{"compound": "CuAu-type InGaAs2", "system": "antisite As on the In sublattice", "method": "r²SCAN+rVV10 with HSE06 band edges", "remark": "further charges may be stable", "unpaired electron count at charge +2": 0.00, "unpaired electron count at charge +1": 1, "unpaired electron count at charge 0": 0.00}
{"compound": "rhombohedral Rh3Te8", "space_group": "R-3, no. 148", "system": "Te-site Br (4-fold site), site fraction 1/24", "method": "HSE", "D(E) averaged from about 0.4 eV below to about 0.4 eV above EF [states/eV per atom]": 0.201}
{"compound": "hexagonal Mn2GeC", "space_group": "P63/mmc, no. 194", "system": "double counting: fixed, bands: r2scan, kelvin: 600", "method": "r²SCAN+DMFT at 600 K with a fixed double counting", "share of the density of states projected onto magnetic ions at the poorer gap edge in dynamical mean-field theory (0 if there is no gap or a wide band sets it) [%]": 0.00}
{"compound": "tetragonal SmTbO2Br2", "space_group": "P4mm, no. 99", "method": "r²SCAN+rVV10", "me* (∥ ab) [m_0]": 0.55, "electron m* (∥ c) [m_0]": 0.96}
{"compound": "rhombohedral TlBiTe2", "space_group": "R-3m, no. 166", "system": "holes", "method": "r²SCAN + SOC", "remark": "The undoped crystal's own electrons and holes change the coefficient by 10 μV/K or more up to 10¹⁹ per cm³ at 300 K, up to 10¹⁹ at 600 K and up to 10²⁰ at 900 K, and the second set's often at heavier doping and lower temperature too. Those values, of which some even have their sign reversed, hang on the gap, and on giving electrons and holes the same relaxation time. r2SCAN usually makes a gap too narrow. HSE06 gives these bands a gap of 0.05 eV", "max. power factor/τ (Seebeck magnitude ≥ 100 μV/K, T = 300 K) [×10¹⁰ W/(m K² s)]": 8.7, "max. power factor/τ (Seebeck magnitude ≥ 100 μV/K, T = 600 K) [×10¹⁰ W/(m K² s)]": 40}
{"compound": "orthorhombic In5PAs4", "space_group": "Imm2, no. 44", "method": "r²SCAN", "computed band gap Eg [eV]": 0.2}
{"compound": "alpha-CdSO4", "method": "r²SCAN + SOC", "spin splitting of the valence band [meV]": 0.00, "conduction-electron spin splitting [meV]": 0.00}
{"compound": "Mg2Zr", "space_group": "Cmcm", "method": "r²SCAN", "Zr-4d N(EF) per eV per Zr atom": 1.23}
{"compound": "tetragonal CaNiBi2", "space_group": "P4/nmm, no. 129", "method": "r²SCAN+rVV10", "nickel 3d occupation number per atom": 9.0, "nickel 3d band centre (filled states only, Fermi level at zero) [eV]": -1.65, "bismuth 6s occupation number per atom": 1.8, "bismuth 6s band centre (filled states only, Fermi level at zero) [eV]": -11.09, "bismuth 6p occupation number per atom": 3.8, "bismuth 6p band centre (filled states only, Fermi level at zero) [eV]": -2.79}
{"compound": "Rb2Te3", "space_group": "Pnma", "system": "Sb on Te's site, site 4c at 0.38 0.25 0.17", "method": "r²SCAN+rVV10 with HSE06 band edges", "(+/0) CTL above the VBM [eV]": 0.15, "(+/0) CTL below the CBM [eV]": 1.24, "(0/-) CTL above the VBM [eV]": 0.97, "(0/-) CTL below the CBM [eV]": 0.42}
{"compound": "monoclinic Na3Cd2PtO6", "space_group": "C2/m, no. 12", "method": "r²SCAN", "DOS at the Fermi level [per eV per atom]": 0.38}
{"compound": "monoclinic YCuS2", "space_group": "P2/m, no. 10", "system": "300 K", "method": "r²SCAN", "percentage ratio of third-order to harmonic forces under classical thermal sampling": 20, "percentage contribution of four-phonon processes to the scattering of heat-carrying phonons": 18, "percent of lattice heat conduction due to interband phonon tunneling": 7}
{"compound": "cubic perovskite BaFeO3", "system": "+2.4% uniaxial deformation along [001]", "method": "MACE-MPA-0 (machine-learned potential)", "energy relative to the unstrained structure [meV/atom]": 2.782, "stress along the uniaxial loading direction (positive for tension) [GPa]": 2.765}
{"compound": "trigonal Hf2PdNi3Al2", "space_group": "P3m1, no. 156", "system": "-0.5% uniaxial deformation along [11-20]", "method": "MACE-MPA-0 (machine-learned potential)", "volume per atom [Å³ per atom]": 15}
{"compound": "monoclinic CdSbO2Cl", "space_group": "P21/m, no. 11", "method": "r²SCAN", "closest Sb–O contact distance [Å]": 1.99, "closest Cd–O contact distance [Å]": 2.28, "closest Cd–Cl contact distance [Å]": 2.58}
{"compound": "Ag2PbCl4", "space_group": "C2/m", "method": "GGA-PBEsol", "lowest zone-center optical phonon frequency (negative if imaginary) [1/cm]": 23.77, "mean electronic dielectric constant ε∞": 4.360, "polarization-averaged long-wavelength refractive index": 2.088}
{"compound": "IrSbTe4", "space_group": "Pc", "method": "r²SCAN+rVV10", "ρ [g/cm^3]": 8.33, "ΔE vs. competing phases [meV/atom]": 58, "atomization energy per atom [eV atom⁻¹]": 3.59, "D(EF) [per eV per atom]": 0.24}
{"compound": "rhombohedral Li4Np3VSe8", "space_group": "R-3m, no. 166", "method": "r²SCAN", "computed band gap Eg [eV]": 0.0}
{"compound": "tetragonal Y2RuPdC", "space_group": "P4/mmm, no. 123", "method": "r²SCAN", "reflectivity at 450 nm [%]": 39, "reflectivity at 550 nm [%]": 42, "reflectivity at 633 nm [%]": 49, "reflectivity at 650 nm [%]": 50}
{"compound": "double perovskite NaBa2IO6", "system": "holes", "method": "r²SCAN + SOC", "thermoelectric power at 600 K and a carrier density of 1e+18 cm⁻³ [uV/K]": 832, "thermoelectric power at 600 K and a carrier density of 1e+19 cm⁻³ [uV/K]": 633, "thermoelectric power at 600 K and a carrier density of 1e+20 cm⁻³ [uV/K]": 435, "thermoelectric power at 600 K and a carrier density of 1e+21 cm⁻³ [uV/K]": 237}
{"compound": "Fe2SiO4 olivine", "method": "GGA-PBE", "remark": "in its own antiferromagnetic order", "magnetization M [μ_B/atom]": 0.0}
{"compound": "Mg2AgInSe4", "space_group": "I-42m", "system": "+0.75% biaxial strain in the (100) plane", "method": "DD-r²SCANH", "computed band gap Eg [eV]": 2.6}
{"compound": "tetragonal PbGaF5", "space_group": "I4/m, no. 87", "method": "r²SCAN", "closest Ga–F contact distance [Å]": 1.84, "closest Pb–F contact distance [Å]": 2.33}
{"compound": "monoclinic SrGa2O4", "space_group": "P21/c, no. 14", "system": "(001) surface, terminated by 3 O, with O beneath, from the bulk band edges", "method": "HSE", "surface electron affinity χ [eV]": 2.5}
{"compound": "Rb2CoCl4", "space_group": "Pnma", "method": "r²SCAN+U+rVV10", "Curie-Weiss temperature θCW [K]": -4.9}
{"compound": "tetragonal ZnGa3Al12", "space_group": "P4/mmm, no. 123", "method": "r²SCAN", "incompressibility [GPa]": 84}
{"compound": "monoclinic Cs3Tb2DyS6", "space_group": "C2/m, no. 12", "system": "antisite Cs on the Tb sublattice", "method": "r²SCAN+rVV10 with HSE06 band edges", "remark": "further charges may be stable", "luminescence band width at 300 K for capture of an electron by the defect with charge -1 [eV]": 0.39}
{"compound": "orthorhombic VAl2", "space_group": "Cmmm, no. 65", "method": "r²SCAN+rVV10", "volume per atom [Å³ per atom]": 14}
{"compound": "Co2Ni2GeSi", "space_group": "P4mm", "system": "on the lattice of Pd2Ni2GeSi", "method": "r²SCAN", "remark": "doubtful: the cells may be in different spin or electronic states, so their differences needn't come from the stated change", "lowest zone-center optical phonon frequency (negative if imaginary) [1/cm]": 96.12}
{"compound": "MgZrF6", "space_group": "P4/mmm", "system": "+2.4% biaxial strain in the (001) plane, other dimensions held", "method": "HSE", "computed band gap Eg [eV]": 1.8}
{"compound": "tetragonal Sc4Zr", "space_group": "I4/m, no. 87", "method": "SevenNet-l3i5 (machine-learned potential)", "lowest zone-center optical phonon frequency (negative if imaginary) [1/cm]": 123.0}
{"compound": "K3Mg2Br7", "space_group": "Cmmm", "method": "r²SCAN+rVV10", "hole mass along the a-axis [m_0]": 1.3, "hole effective mass along the b axis [m_0]": 1.4, "c-axis hole mass mh,c [m_0]": 27}